Calculated properties

Compound; Symmetry; Theory; Remark; Result; expt.
SrTeO₄; P2/c; DFT (PBEsol); without LO-TO splitting; ω_max(Γ) 767 cm⁻¹; -
BiLiCs₂Cl₆; Fm3̄m; DD-RSH-CAM; -; "computed widest band gap in the vicinity of the Fermi level 5.959 eV; computed energy of the lowest unoccupied state relative to the highest occupied state 5.959 eV"; -
orthorhombic GaAgS₂; -; DFT (r2SCAN); -; static dielectric constant 8.9; GaAgS2 (chalcopyrite, I-42d): static permittivity 8.37
LaRu2Ge2; I4/mmm; DFT (r2SCAN); -; "real permittivity ε′ at 633 nm 6.6; imaginary dielectric function ε2(633 nm) 18"; -
In₂BiLiO₆; R3; r²SCAN shifted to the HSE06 gap; -; "long-wavelength index of refraction 2.07; clamped-ion dielectric permittivity ε(∞) 4.29; n at 589 nm 2.17; birefringence in the long-wavelength limit 0.035; birefringence (λ = 589 nm) 0.033; photon energy at which the direct absorption coefficient reaches 1 μm⁻¹ 2.83 eV"; -
RuPuSb; P6̄2m; DFT (r2SCAN); -; "N_6d(EF) of Pu in states/(eV·Pu atom) 0.19; N_5f(EF) of Pu in states/(eV·Pu atom) 1.66; N_4d(EF) of Ru in states/(eV·Ru atom) 0.41; N_5s(EF) of Sb in states/(eV·Sb atom) 0.007; N_5p(EF) of Sb in states/(eV·Sb atom) 0.15"; -
Ba₂Nb₅O₉(001) [P4/mmm] on SiC(110) [F4̄3m]; -; r²SCAN+rVV10; this method failed a lab check: work of separation; work of separation (WoS) 1.89 J m-2; -
TlCl₂; I4₁/a; r²SCAN+rVV10; -; "dE_g/dP -170 meV/GPa; computed volumetric deformation potential of the energy gap 3.36 eV; computed direct-gap volume deformation potential aV 3.28 eV; K 19.8 GPa"; -